First-principles data

compound; space group; system; functional; remark; result
Ca2Ge7O16; No. 117; conduction electrons; r2SCAN+SOC; -; "thermopower S with 1e+18 carriers/cm³ at 900 K -516 uV/K; thermopower S with 1e+19 carriers/cm³ at 900 K -320 uV/K; thermopower S with 1e+20 carriers/cm³ at 900 K -143 uV/K"
La2YScO6; No. 14; conduction electrons; r2SCAN+SOC; -; "thermopower S with 1e+18 carriers/cm³ at 900 K -744 uV/K; thermopower S with 1e+19 carriers/cm³ at 900 K -546 uV/K; thermopower S with 1e+20 carriers/cm³ at 900 K -349 uV/K; thermopower S with 1e+21 carriers/cm³ at 900 K -165 uV/K"
α-PtO2; P-3m1; electrons; HSE06+SOC; -; "thermopower S with 1e+18 carriers/cm³ at 900 K -805 uV/K; thermopower S with 1e+19 carriers/cm³ at 900 K -607 uV/K; thermopower S with 1e+20 carriers/cm³ at 900 K -410 uV/K; thermopower S with 1e+21 carriers/cm³ at 900 K -221 uV/K"
LuBiO4; No. 14; free holes; r2SCAN+SOC; "The undoped crystal's own electrons and holes change the coefficient by 10 μV/K or more up to 10¹⁹ per cm³ at 900 K, and the second set's often at heavier doping and lower temperature too. Those values, of which some even have their sign reversed, hang on the gap, and on giving electrons and holes the same relaxation time. r2SCAN usually makes a gap too narrow. HSE06 gives these bands a gap of 2.15 eV; The holes are so heavy that they may hop rather than move in bands, which the calculation assumes"; "thermopower S with 1e+18 carriers/cm³ at 900 K -158 uV/K; thermopower S with 1e+19 carriers/cm³ at 900 K 622 uV/K; thermopower S with 1e+20 carriers/cm³ at 900 K 454 uV/K; thermopower S with 1e+21 carriers/cm³ at 900 K 258 uV/K"
AgBS2; No. 161; free holes; r2SCAN+SOC; -; "thermopower S with 1e+18 carriers/cm³ at 900 K 724 uV/K; thermopower S with 1e+19 carriers/cm³ at 900 K 526 uV/K; thermopower S with 1e+20 carriers/cm³ at 900 K 328 uV/K; thermopower S with 1e+21 carriers/cm³ at 900 K 133 uV/K"